formula; method; remark; result
Fm-3m Pt(110) on Pm-3m TlCl(110), fit 2; r2SCAN+rVV10 with HSE06 band edges; this method failed a lab check: a barrier's change between two metals on one substrate; "n-type barrier height 0.824 eV; p-type barrier height 1.44 eV"
TiSi2(001) (Cmcm) contact to tetragonal ScVO4(101); r2SCAN+rVV10 with HSE06 band edges; this method failed a lab check: a barrier's change between two metals on one substrate; "n-type barrier height 0.28 eV; p-type barrier height 3.86 eV"
cubic MgPd(100) contact to trigonal BaMg2Bi2(10-11); r2SCAN+rVV10 with HSE06 band edges; this method failed a lab check: a barrier's change between two metals on one substrate; n-type barrier height 0.41 eV
P4/mmm TaRu(111) on P63mc AlN(10-10), fit 2; r2SCAN+rVV10 with HSE06 band edges; this method failed a lab check: a barrier's change between two metals on one substrate; "n-type barrier height 2.39 eV; p-type barrier height 3.26 eV"